Sc<sub>2</sub>Pt<sub>2</sub>In [P4/mbm] (along: 1 0 0) was studied in r2SCAN meta-GGA, where its ideal strength in tension equals 11.7 GPa and its critical strain at the ideal tensile strength equals 24 %.

KPH<sub>2</sub> [P2<sub>1</sub>/m] was studied in r²SCAN+rVV10, where its average volume per atom equals 19.6 Å³/atom.

Y<sub>2</sub>O<sub>2</sub>(SO<sub>4</sub>) [C2/c] was studied in r2SCAN meta-GGA, where its calculated energy band gap equals 5.87 eV.

Within r2SCAN meta-GGA, HfRu<sub>3</sub>C [Pm-3m] is found to have a lowest principal value of ρ<sub>e</sub>-ph at 300 K from the r2SCAN functional of 12.38 μΩ·cm, a r2SCAN electrical resistivity anisotropy ratio (max/min) of 1, a r2SCAN electron-phonon resistivity at 77 K in the Ziman approximation of 1.39 μΩ·cm, a temperature coefficient of the phonon-limited resistivity at 300 K in r2SCAN of 0.38 % per K, a Drude mean free time of electrons at 300 K from the r2SCAN functional of 24.4 fs and a r2SCAN plasma frequency of 4.02 eV.

Within r2SCAN meta-GGA, Na2TaNbS4 [P-6m2] (temperature: 300) is found to have a r2SCAN BTE 4ph share of heat-carrying phonon scattering at T = 300 K of 7 % and a κ-weighted median phonon MFP (r2SCAN, BTE, 300 K) of 47.0 nm.

Within r2SCAN meta-GGA, Mg<sub>2</sub>Ga<sub>2</sub>O<sub>5</sub> [C2/m] is found to have a vertical energy spacing from the valence band edge to the next band below of 0.18 eV, a closest approach in energy of the next band to the lowest conduction band in the vicinity of the CBM of 2.04 eV, a minimum splitting between the top two valence bands near the VBM of 0.08 eV, an energy separation between the CBM and the opposite-spin conduction band edge of 0.00 eV and an energy separation between the VBM and the opposite-spin valence band edge of 0.00 eV.

Within DFT (PBE), ordered Ga<sub>0.25</sub>Al<sub>0.75</sub>Sb [P3m1] is found to have a m<sub>h</sub>* (harmonic average over directions) of 0.117 m_0.

Within r2SCAN meta-GGA, La<sub>2</sub>Os<sub>2</sub>Rh<sub>3</sub>B<sub>4</sub> [Fmmm] is found to have a density ρ of 10.59 g cm⁻³, a decomposition energy (negative if stable) of -13 meV per atom, a cohesive energy per atom of 6.58 eV/atom and a DOS at E<sub>F</sub> of 0.39 per eV per atom.

NaCaF3 [Cmcm] (no spin) was studied in r²SCAN+rVV10, where its calculated energy band gap equals 7.42 eV.

D022 TaAl<sub>3</sub> [I4/mmm] was studied in DFT (PBEsol) (remark: without LO-TO splitting), where its ω<sub>max</sub>(Γ) equals 361 1/cm.

In<sub>2</sub>Se<sub>3</sub> [R3m] was studied in r²SCAN+rVV10, where its density ρ equals 5.68 g cm⁻³, its decomposition energy (negative if stable) equals -27 meV per atom and its cohesive energy per atom equals 3.36 eV/atom. In the lab, In2Se3 (hexagonal) shows a density of 5.8 g/cm³ (298 K). In the lab, In2Se3 (phase not stated) shows a cohesive energy of 3.05 eV per atom (heats of formation).

Sr<sub>3</sub>Mn<sub>3</sub>Mo<sub>2</sub>O<sub>12</sub> [P1] was studied in r²SCAN+U, where its net magnetization equals 0.00 Bohr magnetons per atom.

Within HSE06 hybrid DFT, GeH [P63mc] is found to have a calculated direct band gap of 1.78 eV, a density ρ of 2.95 g cm⁻³ and a decomposition energy (negative if stable) of 90 meV per atom.

NaGeCl<sub>3</sub> [R3c] was studied in perturbation theory for the dielectric response (r²SCAN), where its ε<sub>∞</sub> (polaron model input) equals 3.49.

MgZn2-type ZrRu<sub>2</sub> was studied in DFT-LDA, where its 1/α at 30.4 nm (TDDFT) equals 13.1 nm, its 1/α at 58.4 nm (TDDFT) equals 6.8 nm, its TDDFT reflectance at 30.4 nm equals 1.67 % and its TDDFT reflectance at 58.4 nm equals 20.6 %.

HfMoC [P3m1] was studied in DFT (PBE), where its DOS within ~0.2 eV of E<sub>F</sub> equals 0.651 states/eV per atom, its average v<sub>F</sub> equals 2.105 10⁵ m/s, its modulus of rigidity (Hill average) equals 59.15 GPa, its modulus of elasticity (Hill average) equals 162.2 GPa, its elastic stiffness constant C<sub>11</sub> equals 373.5 GPa and its elastic stiffness constant C<sub>12</sub> equals 138.5 GPa.